Calculated properties

Task: estimate the PW91 result for NbGa3 [I4/mmm].
Answer: cell volume V 129.0 Å³ and number of atoms in the cell 8

Q: What does r2SCAN meta-GGA give for MgCuAl [Imma]?
A: The volume of the unit cell is 186.8 Å³ and the number of formula units Z is 4.

Q: What does GFN1-xTB (tight binding) give for V4CN3 [Pm-3m]?
A: The unit cell volume is 67.44 Å³ and the number of formula units Z is 1.

Q: What does r2SCAN+rVV10 give for Hf7ZrO16 [P1]?
A: The volume of the conventional unit cell is 265.7 Å³ and the number of formula units Z is 1.

Q: What does HSE06 hybrid DFT give for PbCd3Se2Te2 [Amm2]?
A: The unit cell volume is 524.1 Å³ and the number of atoms in the cell is 16.

Q: What does MACE-MPA-0 (machine-learned potential) give for inverse Heusler Fe2CoSi?
A: The volume of the unit cell is 177.2 Å³ and the number of atoms in the cell is 16.

Task: estimate the r2SCAN meta-GGA result for hexagonal Laves phase ZrAl2.
Answer: unit cell volume 210.6 Å³, number of atoms in the cell 12 and volume per atom 17.55 Å³

Task: estimate the r2SCAN meta-GGA result for PbHgTe2 [R-3m].
Answer: volume of the unit cell (hexagonal axes) 377.1 Å³ and number of atoms in the cell 12

Task: estimate the PET-OMat-S (machine-learned potential) result for B8As4BiSb3 [I-4m2].
Answer: unit cell volume 525.9 Å³, number of formula units Z 2 and volume per atom 16.44 Å³

Q: What does vdW-DF2 give for Ta2MoS2Se4 [P3m1]?
A: The volume of the unit cell is 214.9 Å³ and the number of atoms in the cell is 9.

Q: What does DFT-LDA give for In4BAs2Sb3 [R3m]?
A: The volume of the unit cell (hexagonal axes) is 847.2 Å³ and the number of atoms in the cell is 30.

Q: What does r2SCAN meta-GGA give for LaAuSi2 [R-3m]?
A: The unit cell volume (hexagonal axes, Z = 3) is 248.4 Å³.

Q: What does PET-OMat-S (machine-learned potential) give for PtNiGeSi [Pmc21]?
A: The cell volume is 116.2 Å³ and the number of formula units Z is 2.

Task: estimate the r2SCAN meta-GGA result for Mn3Ir4Al [Pmmm].
Answer: volume of the unit cell 110.6 Å³ and number of formula units Z 1

Q: What does r2SCAN+rVV10 give for BaPbP2S6 [Pc]?
A: The volume of the conventional unit cell is 490.6 Å³ and the number of formula units Z is 2.

Task: estimate the r2SCAN+rVV10 result for Rb3Tl2S4 [C2/c].
Answer: cell volume (36 atoms) 1190 Å³